Simulation summary

| Compound | Case | Functional | Remark | Result |
|---|---|---|---|---|
| a-AlMgO (atomic ratio Al:Mg:O = 28.6:14.3:57.1) | holes trapped by the film itself, avg. over sites | HSE06 | this method missed its lab check; a learned potential made the glass; only 2 of 6 sites gave a value | vertical transition level (+2 → +1) relative to the valence band maximum 5.33 eV; vertical trap depth below the conduction band edge for q = +2 → +1 0.02 eV |
| a-ZrAlO (atomic ratio Zr:Al:O = 18.2:18.2:63.6) | vanadium substituting for Zr, avg. over sites | HSE06 | this method missed its lab check; a learned potential made the glass | vertical transition level (-1 → 0) relative to the valence band maximum 1.52 eV; vertical trap depth below the conduction band edge for q = -1 → 0 3.76 eV; vertical transition level (-2 → -1) relative to the valence band maximum 3.15 eV; vertical trap depth below the conduction band edge for q = -2 → -1 2.12 eV |
| amorphous Si4O5N2 | Bi on Si's site, mean over sites | HSE06 | this method missed its lab check in oxides; a learned potential made the glass; HSE06 spreads holes too much in silica; only 3 of 6 sites gave a value | vertical transition level (-1 → -2) relative to the valence band maximum 5.97 eV; vertical trap depth below the conduction band edge for q = -1 → -2 -0.53 eV |
| a-InGaZnO (atomic ratio In:Ga:Zn:O = 14.3:14.3:14.3:57.1) | Sb substituting for In (Sb_{In}), avg. over sites | HSE06 | this method missed its lab check; a learned potential made the glass | vertical transition level (+1 → +2) relative to the valence band maximum 0.97 eV; vertical trap depth below the conduction band edge for q = +1 → +2 1.72 eV; vertical transition level (0 → +1) relative to the valence band maximum 0.55 eV; vertical trap depth below the conduction band edge for q = 0 → +1 2.15 eV |
| amorphous Ta2O5 | Re on Ta's site, mean over sites | HSE06 | this method missed its lab check; a learned potential made the glass | vertical transition level (0 → +1) relative to the valence band maximum 1.83 eV; vertical trap depth below the conduction band edge for q = 0 → +1 3.05 eV; vertical transition level (0 → -1) relative to the valence band maximum 4.78 eV; vertical trap depth below the conduction band edge for q = 0 → -1 0.13 eV; vertical transition level (-1 → 0) relative to the valence band maximum 2.24 eV; vertical trap depth below the conduction band edge for q = -1 → 0 2.64 eV |
| amorphous HfSiO4 | Zr on Si's site, mean over sites | HSE06 | this method missed its lab check; a learned potential made the glass | vertical transition level (+1 → 0) relative to the valence band maximum 2.54 eV; vertical trap depth below the conduction band edge for q = +1 → 0 3.41 eV |
| amorphous WO3 | interstitial Ag, mean over sites | HSE06 | this method missed its lab check; a learned potential made the glass; often inside a band | vertical transition level (+1 → +2) relative to the valence band maximum -0.17 eV; vertical trap depth below the conduction band edge for q = +1 → +2 3.91 eV |
| a-AlO (atomic ratio Al:O = 40:60) | C at an interstitial site (Cᵢ), avg. over sites | HSE06 | this method missed its lab check; a learned potential made the glass | vertical transition level (-3 → -2) relative to the valence band maximum 2.08 eV; vertical trap depth below the conduction band edge for q = -3 → -2 3.39 eV |